We ran r2SCAN+rVV10 on Tl3Ce3SnS8 [R-3m] and found that its volume of the conventional unit cell (hexagonal axes) is 1297 Å³ and its number of formula units Z is 3. When Ca3Al2TiSn2O12 [I41/acd, #142] is calculated with r2SCAN, the unit-cell volume (Z = 8) is 1960 Å³. We ran r2SCAN on Zr2TiAlH [P4/mmm, #123] and found that its unit-cell volume (5 atoms) is 79.60 Å³. We ran HSE06 on YAlN2 [Pna21, #33] and found that its volume of the unit cell is 218.2 Å³ and its number of formula units Z is 4.